Simulation summary

## Ca$_7$InN$_4$ in No. 55
DFT-r2SCAN results
energy above the convex hull: 9 meV per atom
atomisation energy per atom: 3.92 eV/atom
density of states at the Fermi level: 0.11 per eV per atom
bare electronic specific heat coefficient γ: 3.1 mJ/(mol K²)
ρ: 2.99 g cm⁻³

## Fe$_3$Co in No. 123
PET-OMat, by thermodynamic integration results
melting temperature from a universal interatomic potential: 1349 K
latent heat of fusion (universal MLIP): 76.8 kJ/mol
volume change on melting (universal potential): 3.8 %

## GaSnTe in No. 166
r2SCAN+rVV10 results
energy above the convex hull: 78 meV per atom
atomisation energy per atom: 3.20 eV/atom
density of states at the Fermi level: 0.05 per eV per atom
bare electronic specific heat coefficient γ: 0.36 mJ/(mol K²)
ρ: 5.44 g cm⁻³
SOC-corrected formation energy: -0.197 eV/atom

## Ba$_6$InGa in No. 139
DFT-r2SCAN results
energy above the convex hull: 38 meV per atom
atomisation energy per atom: 2.45 eV/atom
density of states at the Fermi level: 0.50 per eV per atom
bare electronic specific heat coefficient γ: 9.52 mJ/(mol K²)
ρ: 4.06 g cm⁻³

## Sr$_2$Mg$_{12}$Au$_7$ in No. 174
DFT-r2SCAN results
energy above the convex hull: 0.0 meV per atom
atomisation energy per atom: 2.86 eV/atom
density of states at the Fermi level: 0.43 per eV per atom
bare electronic specific heat coefficient γ: 21.4 mJ/(mol K²)
ρ: 6.76 g cm⁻³
SOC-corrected formation energy: -0.584 eV/atom

## LaMg$_4$Ru in No. 51
DFT-r2SCAN results
energy above the convex hull: 2 meV per atom
atomisation energy per atom: 3.00 eV/atom
density of states at the Fermi level: 0.60 per eV per atom
bare electronic specific heat coefficient γ: 8.52 mJ/(mol K²)
ρ: 3.98 g cm⁻³

## MnNiSb$_6$ in No. 12
DFT-r2SCAN results
energy above the convex hull: 42 meV per atom
atomisation energy per atom: 2.99 eV/atom
density of states at the Fermi level: 0.44 per eV per atom
bare electronic specific heat coefficient γ: 8.40 mJ/(mol K²)
ρ: 6.86 g cm⁻³
SOC-corrected formation energy: -0.098 eV/atom

## W3Mo4 in Fmm2, -0.8% uniaxial strain along [001]
PBEsol+DMFT results
γ: 9.611 mJ/(mol K²)

## Gd$_2$W$_4$O$_{15}$ in No. 14
DFT-r2SCAN results
lattice vibrational entropy at 50 K: 59 J/(mol K)
lattice vibrational entropy at 100 K: 164 J/(mol K)
lattice vibrational entropy at 200 K: 351 J/(mol K)
lattice vibrational entropy at 298 K: 494 J/(mol K)
lattice vibrational entropy at 600 K: 800 J/(mol K)
lattice vibrational entropy at 1000 K: 1050 J/(mol K)

## TiWGe in No. 62
DFT-r2SCAN results
energy above the convex hull: 61 meV per atom
atomisation energy per atom: 5.90 eV/atom
density of states at the Fermi level: 0.43 per eV per atom
bare electronic specific heat coefficient γ: 3.03 mJ/(mol K²)
ρ: 10.65 g cm⁻³
SOC-corrected formation energy: -0.382 eV/atom

## LaAuAl$_4$ in No. 63
DFT-r2SCAN results
energy above the convex hull: 94 meV per atom
atomisation energy per atom: 4.13 eV/atom
density of states at the Fermi level: 0.26 per eV per atom
bare electronic specific heat coefficient γ: 3.72 mJ/(mol K²)
ρ: 6.16 g cm⁻³
SOC-corrected formation energy: -0.526 eV/atom

## InSb2S4Cl in C2/m
r2SCAN+rVV10 results
C$_V$ at 50 K: 62.4 J/(mol K)
C$_V$ at 100 K: 121.6 J/(mol K)
C$_V$ at 200 K: 171.2 J/(mol K)
C$_V$ at 298 K: 185.6 J/(mol K)
C$_V$ at 600 K: 196.0 J/(mol K)
C$_V$ at 1000 K: 198.4 J/(mol K)

## barium carbide (BaC$_2$) in No. 15
DFT-r2SCAN results
lattice vibrational entropy at 50 K: 14.4 J/(mol K)
lattice vibrational entropy at 100 K: 37.5 J/(mol K)
lattice vibrational entropy at 200 K: 73.8 J/(mol K)
lattice vibrational entropy at 298 K: 98.4 J/(mol K)
lattice vibrational entropy at 600 K: 144.0 J/(mol K)
lattice vibrational entropy at 1000 K: 179.1 J/(mol K)
experimental value: BaC2 (I4/mmm): standard entropy = 87.9 J/(mol K) (298.15 K)

## TaV$_2$Ru in No. 216
PBEsol+DMFT results
γ: 7.092 mJ/(mol K²)

## Sc3Rh4Ga2 in P-3m1
DFT-r2SCAN results
energy above the convex hull: 86 meV per atom
atomisation energy per atom: 5.32 eV/atom
density of states at the Fermi level: 0.45 per eV per atom
bare electronic specific heat coefficient γ: 9.54 mJ/(mol K²)
ρ: 8.11 g cm⁻³

## BaS$_8$ in No. 5, element: Ba
r2SCAN, harmonic, at constant volume results
r2SCAN harmonic phonon heat capacity at 298 K: 200.7 J/(mol K)

## CaCo$_2$O$_6$ in No. 162
PBEsol+DMFT results
γ: 85.932 mJ/(mol K²)

## TiNiSi2 in P4/nmm
DFT-PBEsol results
frequency of the lowest Γ-point optical mode (negative values denote imaginary frequencies): 155.0 cm⁻¹
orientation-averaged linear thermal expansion coefficient α$_L$(300 K): 9.141 ppm/K
Grüneisen coefficient at a temperature of 300 K: 1.421
C$_p$ at room temperature: 89.48 J/(mol K)
entropy at 298.15 K: 90.20 J/(mol K)

## α-alumina (Al2O3)
r2SCAN, quasi-harmonic to first order, at constant pressure, with the electrons' part, if any results
r2SCAN isobaric heat capacity at room temperature: 80.0 J/(mol K)
experimental value: heat capacity = 81 J/(mol K) (sapphire, single crystal, 300 K)

## vanadium pentasulfide (V$_2$S$_5$) in No. 11, -0.5% [010] uniaxial strain
PBEsol+DMFT results
γ: 1.344 mJ/(mol K²)

## Lu$_6$In$_2$O in No. 225
DFT-PBEsol results
frequency of the lowest Γ-point optical mode (negative values denote imaginary frequencies): 49.96 cm⁻¹
orientation-averaged linear thermal expansion coefficient α$_L$(300 K): 12.48 ppm/K
Grüneisen coefficient at a temperature of 300 K: 1.503
C$_p$ at room temperature: 225.54 J/(mol K)
entropy at 298.15 K: 389.79 J/(mol K)

## Hf$_2$Ga$_2$Al$_3$ in No. 12
DFT-r2SCAN results
energy above the convex hull: 42 meV per atom
atomisation energy per atom: 4.61 eV/atom
density of states at the Fermi level: 0.26 per eV per atom
bare electronic specific heat coefficient γ: 4.27 mJ/(mol K²)
ρ: 8.02 g cm⁻³
SOC-corrected formation energy: -0.436 eV/atom

## La$_4$GeSiN in No. 63
DFT-r2SCAN results
energy above the convex hull: 62 meV per atom
atomisation energy per atom: 5.11 eV/atom
density of states at the Fermi level: 0.46 per eV per atom
bare electronic specific heat coefficient γ: 7.63 mJ/(mol K²)
ρ: 5.75 g cm⁻³

## VWZn in No. 156
PBEsol+DMFT results
γ: 6.771 mJ/(mol K²)